DFT results

CdSbP (C2, no. 5)
functional: r2SCAN + spin-orbit coupling
remark: The undoped crystal's own electrons and holes change the coefficient by 10 μV/K or more up to 10¹⁸ per cm³ at 600 K and up to 10¹⁹ at 900 K, and the second set's often at heavier doping and lower temperature too. Those values hang on the gap, and on giving electrons and holes the same relaxation time. r2SCAN usually makes a gap too narrow. HSE06 gives these bands a gap of 0.69 eV
300 K undoped thermopower along the axis of third-highest σ: -791 uV/K
600 K undoped thermopower along the axis of third-highest σ: -438 uV/K
900 K undoped thermopower along the axis of third-highest σ: -298 uV/K

Sc2S3 (Fddd, no. 70)
functional: r2SCAN + spin-orbit coupling
thermopower S (undoped, T = 900 K): -229 uV/K